amorphous Al47Si21Hf19Ti13 oxide / r2SCAN+rVV10 (remark: a learned potential made the glass) / density 4.41 g/cm³
BaCu₂GeS₄ (P3₁21) / r2SCAN+rVV10 / density 4.53 g/cm³ / energy above competing phases -1 meV/atom / cohesive energy 4.33 eV/atom [measured: BaCu2GeS4 (trigonal): density = 4.32 g/cm³ (directly measured, not X-ray)]
Cd₂ZnBiSb (R3m) / r2SCAN+D4 / density 6.80 g/cm³ / energy above competing phases 72 meV/atom / states at Fermi level 0.15 per eV per atom
CuAlTe2 (I-42d) / r2SCAN+rVV10 / density 5.31 g/cm³ / energy above competing phases -32 meV/atom / cohesive energy 3.62 eV/atom [measured: density = 5.5 g/cm³ (chalcopyrite)]
Tm₃RhO₆ (R3̄) / r2SCAN / density 8.98 g/cm³ / energy above competing phases 23 meV/atom
BaPb (Cmcm) / r2SCAN / density 6.85 g/cm³ / energy above competing phases -56 meV/atom / cohesive energy 3.22 eV/atom / states at Fermi level 0.28 per eV per atom
sodium iron trifluoride (Cmcm) / r2SCAN+U / density 3.85 g/cm³ / energy above competing phases 5 meV/atom
PrRu₂Si₂ (I4/mmm) / r2SCAN / density 7.58 g/cm³ / energy above competing phases -176 meV/atom / states at Fermi level 0.41 per eV per atom
Si₀.₆₉Al₀.₂₅Sc₀.₀₆O₀.₉₈₁N₀.₅₇₆ glass / a learned potential / density 2.775 g/cm³ / number density 81.268 atoms/nm³ / mean coordination of the cations 4.148
Ge₆As₆Sb₁₃Se₇₅ glass / r2SCAN+rVV10 (remark: a learned potential made the glass) / density 4.59 g/cm³
Mg₂AgAlS₄ (Ama2) / HSE06 / density 2.934 g/cm³ / mean distance to the nearest neighbour 2.329 Å / lattice constant a 7.906 Å / lattice constant b 7.873 Å / lattice constant c 11.34 Å
non-crystalline Co₈₈B₁₂ / r2SCAN (remark: a learned potential made the glass) / density 8.590 g/cm³ / mean coordination 12.375 / mean bond length 2.447 Å / formation energy 0.079 eV/atom
In₇Te₁₀ (R32) / r2SCAN+rVV10 / density 5.59 g/cm³ / energy above competing phases -2 meV/atom / cohesive energy 2.99 eV/atom
Hf₀.₈Al₀.₁₅Zr₀.₀₅O₁.₂₃₈N₀.₄₅₈ glass / r2SCAN+rVV10 (remark: a learned potential made the glass) / density 8.92 g/cm³
26.7Nb₂O₅·26La₂O₃·47.3ZrO₂ glass / r2SCAN+rVV10 (remark: a learned potential made the glass) / density 5.511 g/cm³ / Young's modulus 91.079 GPa / mean coordination of the cations 6.487 / mean bond length 2.226 Å / formation energy -3.433 eV/atom
LuCuZnAs₂ (Pnma) / r2SCAN / density 8.10 g/cm³ / energy above competing phases 189 meV/atom / cohesive energy 3.67 eV/atom
(SnO₂)₀.₆₆(ZnO)₀.₃₄ glass / r2SCAN+rVV10 (remark: a learned potential made the glass) / density 6.34 g/cm³
Mn₄Al₄Si₃Ge (I4mm) / PBEsol / density 4.851 g/cm³ / mean distance to the nearest neighbour 2.441 Å / lattice constant a 5.382 Å / lattice constant c 11.46 Å / mean distance from Ge to its 9 nearest neighbours 2.571 Å / mean distance from Si to its 9 nearest neighbours 2.549 Å
ScH₂Br (R3̄m) / r2SCAN / density 3.87 g/cm³ / energy above competing phases -3 meV/atom / cohesive energy 3.57 eV/atom
KPt₂S₃ (R3̄m) / r2SCAN+rVV10 / density 6.46 g/cm³ / energy above competing phases -33 meV/atom / cohesive energy 4.51 eV/atom [measured: KPt2S3 (phase not stated): density = 6.44 g/cm³ (288 K)]
YMoB₄ (P6/mmm) / r2SCAN / density 6.266 g/cm³ / mean distance to the nearest neighbour 2.051 Å / lattice constant a 3.126 Å / lattice constant c 7.143 Å / mean distance from the Mo site to its 12 nearest neighbours 2.417 Å
SbTe (P3̄m1) / r2SCAN+rVV10 / density 6.36 g/cm³ / energy above competing phases 2 meV/atom / cohesive energy 2.73 eV/atom / states at Fermi level 0.02 per eV per atom
non-crystalline Co₇₇Ta₅B₁₈ / r2SCAN (remark: a learned potential made the glass) / density 9.17 g/cm³
MoMnRuIr5 (Amm2) / r2SCAN / density 17.87 g/cm³ / energy above competing phases 41 meV/atom / cohesive energy 6.62 eV/atom / states at Fermi level 0.64 per eV per atom